Formula  Space group  System  Functional  Remark  Metastable (+5/+6) defect level above the top of the valence band [eV]  Metastable (+5/+6) defect level below the bottom of the conduction band [eV]
monoclinic ZrO2  P21/c  N on O's site next to interstitial F  hybrid DFT (HSE06)  N_O–F_i(+6) can rearrange into a lower defect; the host may rearrange around N_O–F_i(+6); N_O–F_i(+6) may not be converged; N_O–F_i can rearrange into a lower defect  0.76  4.45